Calculated properties

## Pb2MgZnSe4 [Pmmm]
vdW-DF2 results
unit cell volume: 228.0 Å³
number of formula units Z: 1
volume per atom: 28.51 Å³

## SrCaZrCrO6 [Pmmm]
DFT-PBEsol results
unit cell volume: 122.7 Å³
number of atoms in the cell: 10

## CaPt<sub>2</sub>P<sub>4</sub> (calcium platinum phosphide) [I4/mmm]
vdW-DF3-opt1 results
unit cell volume (14 atoms): 263.7 Å³
volume per atom: 18.83 Å³

## CuCrO2 [R-3m]
SCAN results
unit cell volume (hexagonal axes): 129.4 Å³
number of atoms in the cell: 12

## potassium tungstate [I-42m]
DFT-PBEsol results
unit cell volume: 356.2 Å³
number of atoms in the cell: 14
volume per atom: 25.45 Å³

## Lu-Ag-Cu-Al compound LuAgCuAl [F-43m]
PET-OMat-S (machine-learned potential) results
unit cell volume (Z = 4): 281.5 Å³
volume per atom: 17.59 Å³

## CsTlRu2O8 [C2/m]
DFT-r2SCAN results
unit cell volume: 474.7 Å³
number of formula units Z: 2

## Sr4Te3 [C2/m]
PET-OMAD-S (machine-learned potential) results
unit cell volume: 558.7 Å³
number of atoms in the cell: 14

## Zn5Se4Te [I4/mmm]
DFT-r2SCAN results
unit cell volume: 396.6 Å³
number of formula units Z: 2

## Ni-Li compound NiLi<sub>6</sub> [R-3m]
DFT-r2SCAN results
unit cell volume (hexagonal axes): 335.0 Å³
number of formula units Z: 3

## Mg<sub>15</sub>SnNb<sub>32</sub>O<sub>96</sub> (magnesium tin niobium oxide) [C2]
DFT-r2SCAN results
unit cell volume: 3303 Å³
number of atoms in the cell: 288

## Cu<sub>2</sub>AsCl [P3m1]
DFT-PBEsol results
unit cell volume: 71.00 Å³
number of formula units Z: 1
volume per atom: 17.75 Å³

## Nb<sub>2</sub>CO<sub>2</sub> [R-3m]
rev-vdW-DF2 results
unit cell volume (hexagonal axes): 180.8 Å³
number of formula units Z: 3
volume per atom: 12.05 Å³

## Li<sub>5</sub>SbO<sub>5</sub> [C2/m]
DFT-r2SCAN results
unit cell volume: 212.5 Å³
number of formula units Z: 2
volume per atom: 9.660 Å³

## ZrTiSe<sub>4</sub> (zirconium titanium selenide) [C2/m]
r²SCAN+D3(BJ) results
unit cell volume: 284.8 Å³
number of formula units Z: 2

## LiCd<sub>2</sub>GaS<sub>4</sub> (lithium cadmium gallium sulfide) [I-42m]
MACE-MPA-0+D3(BJ) (machine-learned potential) results
unit cell volume (16 atoms): 357.9 Å³